DFT results

When KNaCdO2 (space group C2/m) (on the lattice of RbNaCdO2) is calculated with MACE-MPA-0 (machine-learned potential), the lowest Γ-point phonon frequency excluding acoustic modes (imaginary reported as negative) is 41.95 1/cm. We ran r²SCAN on ZnBe3O4 (space group I-42m) and found that its zz component of the Zn electric-field-gradient tensor in its principal axis system is 0.71 ×10²¹ V/m², its asymmetry parameter η of the Zn EFG tensor is 0.00, its modulus of the zinc nuclear quadrupole coupling e²Qq/h is 2.10 MHz, its highest pure quadrupole resonance frequency of zinc is 0.631 MHz, its zz component of the O electric-field-gradient tensor in its principal axis system is -1.27 ×10²¹ V/m² and its asymmetry parameter η of the O EFG tensor is 0.74. When In2B3As3Sb2 (space group Imm2) is calculated with r²SCAN, the formation enthalpy is 0.23 eV per atom. We ran r²SCAN + SOC on rock-salt TbSb (remark: The undoped crystal's own electrons and holes change the coefficient by 10 μV/K or more up to 10²¹ per cm³ at 300 K, up to 10²¹ at 600 K and up to 10²¹ at 900 K, and the second set's often at heavier doping and lower temperature too. Those values, of which some even have their sign reversed, hang on the overlap, and on giving electrons and holes the same relaxation time. r2SCAN can close a real gap. In the DFT code and without spin-orbit coupling, HSE06 gives these bands no gap) and found that its thermoelectric power of the undoped crystal at room temperature is -7 μV/K, its thermoelectric power of the undoped crystal at 600 K is -13 μV/K and its thermoelectric power of the undoped crystal at 900 K is -18 μV/K. We ran r²SCAN+U on Ca2CrRhO6 (space group P21/c) and found that its Fermi-level DOS projected onto Ca 3d orbitals (per eV per Ca atom) is 0.039, its Fermi-level DOS projected onto Cr 3d orbitals (per eV per Cr atom) is 0.56, its Fermi-level DOS projected onto Rh 4d orbitals (per eV per Rh atom) is 1.37 and its Fermi-level DOS projected onto O 2p orbitals (per eV per O atom) is 0.28. We ran r²SCAN+SOC on Ta2Ti2WRu3 (space group P4mm) and found that its formation enthalpy is -0.50 eV per atom. When Cs₂RhSe₂ (space group Immm, orthorhombic) is calculated with r²SCAN+rVV10, the on-site magnetic moment m_Rh is 0.64 μB and the on-site magnetic moment m_Se is 0.08 μB. We ran r²SCAN+rVV10 on Cs₃TlCu₂Br₈ (space group P-3m1, trigonal) and found that its electron DOS effective mass is 0.76 m₀, its conduction band effective density of states Nc at room temperature is 1.7e+19 cm⁻³, its energy separation to the next conduction band is 3.64 eV, its effective mass (holes) is 5.8 m₀, its mh* (DOS) is 9.7 m₀ and its valence-band effective DOS at room temperature is 7.5e+20 cm⁻³. When Al on Zn's site in MgZnO2 (space group P3m1) (in the growth that favours it most) is calculated with r²SCAN with HSE06 band edges (remark: further charges may be stable), the defect formation energy with EF halfway between the VBM and CBM is -0.83 eV. When Yb₃InC (space group Pm-3m, cubic) is calculated with r²SCAN, the plasma energy ħω_p is 2.70 eV, the root-mean-square Fermi velocity is 1.66 ×10⁵ m/s and the spin polarisation of the current is -1 %. We ran PBEsol on RuMn (space group R-3m, rhombohedral) (at the lattice parameters of NiMn) and found that its lowest Γ-point phonon frequency excluding acoustic modes (imaginary reported as negative) is 104.0 1/cm. When CeCuH₄ (space group Ama2, orthorhombic) (T = 300 K) is calculated with r²SCAN (remark: metallic, and in good metals electrons carry most of the heat; the lattice part leaves out scattering by electrons, so may be too high), the a-axis phonon thermal conductivity κph is 9.6 W/m·K, the phonon thermal conductivity along b is 11 W/m·K and the c-axis phonon thermal conductivity kph is 11 W/m·K. When C₇H₈Se (space group P2₁, monoclinic) is calculated with r²SCAN+D3(BJ), the V/N is 10.6 Å³/atom. We ran r²SCAN+rVV10 on C₁₃H₁₆O₃ (space group P2₁, monoclinic) and found that its C 2p orbital occupancy per atom is 2.8, its mean energy of the filled carbon 2p states measured from the valence band edge is -4.67 eV, its H 1s orbital occupancy per atom is 0.7, its mean energy of the filled hydrogen 1s states measured from the valence band edge is -4.98 eV, its O 2p orbital occupancy per atom is 4.5 and its mean energy of the filled oxygen 2p states measured from the valence band edge is -4.00 eV. When LaFe₉Ge₄ (space group I4/mcm, tetragonal) is calculated with r²SCAN, the on-site magnetic moment m_La is -0.16 μB and the on-site magnetic moment m_Ge is -0.06 μB. When Rb₃Cu₂AuCl₈ (space group P-3m1, trigonal) is calculated with r²SCAN+rVV10, the V/N is 26.9 Å³/atom.